MnAuAl (P63/mmc)
functional: r2SCAN meta-GGA
energy above hull: 9 meV/atom
cohesive energy: 3.82 eV/atom
states at Fermi level: 0.27 per eV per atom
unenhanced Sommerfeld coefficient: 1.89 mJ/(mol K²)
density: 9.74 g/cm³
formation energy with spin-orbit coupling: -0.433 eV/atom

As4Hf2Ni2Pd2Ti (Pm)
functional: r2SCAN meta-GGA
energy above hull: 37 meV/atom
cohesive energy: 4.99 eV/atom
states at Fermi level: 0.10 per eV per atom
unenhanced Sommerfeld coefficient: 2.6 mJ/(mol K²)
density: 9.50 g/cm³
formation energy with spin-orbit coupling: -0.772 eV/atom

AlCoZnZr (F-43m)
functional: r2SCAN meta-GGA
energy above hull: 109 meV/atom
cohesive energy: 4.24 eV/atom
states at Fermi level: 0.19 per eV per atom
unenhanced Sommerfeld coefficient: 1.76 mJ/(mol K²)
density: 6.73 g/cm³

Cu2PdSe4Sn (I-42m)
functional: r2SCAN meta-GGA
energy above hull: 97 meV/atom
cohesive energy: 3.43 eV/atom
states at Fermi level: 0.69 per eV per atom
unenhanced Sommerfeld coefficient: 12.96 mJ/(mol K²)
density: 6.02 g/cm³
formation energy with spin-orbit coupling: -0.270 eV/atom